Computed values

r2SCAN meta-GGA predicts that rhombohedral CHf2Zn2 in R-3m, #166 has a Hf 5d projected DOS at the Fermi level (states/eV per Hf atom) of 0.42, a Zn 3d projected DOS at the Fermi level (states/eV per Zn atom) of 0.004 and a C 2p projected DOS at the Fermi level (states/eV per C atom) of 0.091.

r2SCAN meta-GGA gives orthorhombic FeInLa4 in Immm, #71 a La 5d projected DOS at the Fermi level (states/eV per La atom) of 0.80, a La 4f projected DOS at the Fermi level (states/eV per La atom) of 0.093, a Fe 3d projected DOS at the Fermi level (states/eV per Fe atom) of 0.45, an In 5s projected DOS at the Fermi level (states/eV per In atom) of 0.023 and an In 5p projected DOS at the Fermi level (states/eV per In atom) of 0.35.

r2SCAN meta-GGA predicts that monoclinic NiPt5Zn6 in P2/m, #10 has a Ni 3d projected DOS at the Fermi level (states/eV per Ni atom) of 0.47, a Pt 5d projected DOS at the Fermi level (states/eV per Pt atom) of 0.16 and a Zn 3d projected DOS at the Fermi level (states/eV per Zn atom) of 0.008.

r²SCAN+rVV10 predicts that rhombohedral MoOSe9Ta4 in R3m, #160 has a Ta 5d projected DOS at the Fermi level (states/eV per Ta atom) of 1.17, a Mo 4d projected DOS at the Fermi level (states/eV per Mo atom) of 0.033, an O 2p projected DOS at the Fermi level (states/eV per O atom) of 0.32 and a Se 4p projected DOS at the Fermi level (states/eV per Se atom) of 0.12.